First-principles data

amorphous Si₃₈C₁₃N₂₉H₂₀ (2.526 g/cc) was studied in r2SCAN with HSE06's shift (remark: a learned potential made the glass; this method failed a lab check: refractive index), where its refractive index at a wavelength of 633 nm equals 2.172.

Within r2SCAN with HSE06's shift, amorphous Zn54Hf19In16Ge11 oxide (remark: a learned potential made the glass) is found to have a refractive index at a wavelength of 633 nm of 2.002.